First-principles data

HSE06 gives orthorhombic Mg5In in Cmmm an average DOS within approximately ±0.4 eV of the Fermi level of 0.385 states/eV per atom. MACE-MPA-0 (machine-learned potential) gives trigonal Ca3Mg2Cu2P4 in P-3m1 a G_VRH of 45.07 GPa, a Hill-averaged Young's modulus of 110.8 GPa, a single-crystal elastic constant C11 of 143.2 GPa, a single-crystal elastic constant C12 of 47.24 GPa, a single-crystal elastic constant C13 of 36.36 GPa and a single-crystal elastic constant C33 of 98.82 GPa. r2SCAN with HSE06 band edges predicts that rhombohedral In6MoO12 in R-3 (remark: only lower bounds) has a p-type Fermi-level pinning energy relative to the valence band maximum of 2.29 eV and a depth of the n-type pinning level below E_C of 0.39 eV. r2SCAN+rVV10 gives orthorhombic Ba2CdS3 in Pnma an elastic modulus c44 of 25.5 GPa, an elastic modulus c55 of 26.6 GPa and an elastic modulus c66 of 32.3 GPa. r²SCAN predicts that monoclinic Y2HfO5 in C2/c has an ε_s of 18.2. r²SCAN predicts that rhombohedral Ho2Fe17C3 in R-3m has a mass density of 8.01 g/cm3, a signed distance to the hull of all other phases (positive above) of 47 meV per atom and a D(E_F) of 0.52 per eV per atom. r²SCAN gives a neutral Ge vacancy (site 2 of 5) in Ge5Si2C in Cm (32-atom cell) an average DOS within approximately ±0.4 eV of the Fermi level of 0.161 states/eV per atom. r²SCAN gives trigonal Sr2Pd6Ge in P-3m1 an ε″ (interband, 3 eV) of 12 and an ε″ (interband, 5 eV) of 5.5. r2SCAN+rVV10 with HSE06 band edges gives SrTl (100) [Pm-3m] deposited on CuInO2 (01-12) [R-3m] (remark: this method failed a lab check: a barrier's change between two metals on one substrate) an electron injection barrier of -0.00728 eV and a hole injection barrier of 1.69 eV. HSE06 predicts that orthorhombic Mg2NbBO6 in Pnma has a computed band gap E_g of 5.33 eV. rVV10 predicts that trigonal MoReS3Te in P3m1 has a lowest optical phonon frequency at Γ (imaginary shown as negative) of 22.96 1/cm. HSE06 + SOC gives tetragonal Ag2InGaTe4 in I-42m an intrinsic Seebeck coefficient at room temperature of -472 μV/K, an intrinsic Seebeck coefficient at 600 K of -275 μV/K and an intrinsic Seebeck coefficient at 900 K of -200 μV/K.